Within DFT-r2SCAN, CoNi3As2 (Ibam) is found to have an E_hull of 71 meV/atom, an E_coh of 4.25 eV/atom, a DOS(E_F) of 0.54 per eV per atom, a band value of the electronic specific heat coefficient of 7.68 mJ/(mol K²) and a theoretical density of 8.69 g/cc. Fe7Ge4 (Cmcm, no. 63) was studied in DFT-r2SCAN, where its E_hull equals 92 meV/atom, its E_coh equals 4.35 eV/atom, its DOS(E_F) equals 0.54 per eV per atom, its band value of the electronic specific heat coefficient equals 14.0 mJ/(mol K²) and its theoretical density equals 7.98 g/cc. Within DFT-r2SCAN, LaAgAl (Imm2, no. 44) is found to have an E_hull of 0.0 meV/atom, an E_coh of 3.90 eV/atom, a DOS(E_F) of 0.53 per eV per atom, a band value of the electronic specific heat coefficient of 3.75 mJ/(mol K²) and a theoretical density of 6.26 g/cc. Within r2SCAN, quasi-harmonic to first order, at constant pressure, with the electrons' part, if any, CaMn2P2 (P-3m1, no. 164) is found to have a r2SCAN isobaric heat capacity at 300 K of 115.0 J/(mol K). Pd4Au (Immm, no. 71) was studied in DFT-r2SCAN, where its E_hull equals 13 meV/atom, its E_coh equals 4.00 eV/atom, its DOS(E_F) equals 1.26 per eV per atom, its band value of the electronic specific heat coefficient equals 14.80 mJ/(mol K²), its theoretical density equals 13.37 g/cc and its E_form (SOC) equals -0.038 eV/atom. Within DFT-r2SCAN, Hf2BTe (R-3m) is found to have an E_hull of 66 meV/atom, an E_coh of 6.09 eV/atom, a DOS(E_F) of 0.39 per eV per atom, a band value of the electronic specific heat coefficient of 3.64 mJ/(mol K²), a theoretical density of 10.88 g/cc and an E_form (SOC) of -0.792 eV/atom. TaNb2AlB8 (P6/mmm, no. 191) was studied in DFT-r2SCAN, where its E_hull equals 55 meV/atom, its E_coh equals 6.72 eV/atom, its DOS(E_F) equals 0.25 per eV per atom, its band value of the electronic specific heat coefficient equals 7.2 mJ/(mol K²), its theoretical density equals 7.33 g/cc and its E_form (SOC) equals -0.558 eV/atom. Ni2Al3 (I4/mmm, no. 139) was studied in PBEsol+DMFT, where its γ_el equals 3.170 mJ/(mol K²).